{"formula": "Ti2Cu3Ag", "sg": "P-6m2", "xc": "GGA-PBEsol", "unit cell volume (6 atoms) [Å³]": 82.25}
{"formula": "Zr5FeAl4", "sg": "Cm", "xc": "r²SCAN", "unit cell volume [Å³]": 748.4, "number of formula units Z": 4}
{"formula": "Rb6ThF12", "sg": "R-3", "xc": "r²SCAN", "unit cell volume (hexagonal axes, Z = 3) [Å³]": 1324}
{"formula": "LaZn3P3", "sg": "P63/mmc", "xc": "r2SCAN+rVV10", "unit cell volume (14 atoms) [Å³]": 283.2}
{"formula": "MgNbPt2", "sg": "P4/mmm", "xc": "PET-OMAD-S (machine-learned potential)", "unit cell volume [Å³]": 62.60, "number of atoms in the cell": 4, "volume per atom [Å³]": 15.65}
{"formula": "Na2AlScTeSe3", "sg": "C2/m", "xc": "r²SCAN", "unit cell volume [Å³]": 757.7, "number of atoms in the cell": 32}
{"formula": "hcp hafnium", "sg": "P63/mmc", "xc": "GGA-PBE", "unit cell volume (2 atoms) [Å³]": 45.22, "volume per atom [Å³]": 22.61}
{"formula": "Hf3TiIn", "sg": "Imm2", "xc": "r²SCAN", "unit cell volume [Å³]": 211.2, "number of atoms in the cell": 10, "volume per atom [Å³]": 21.12}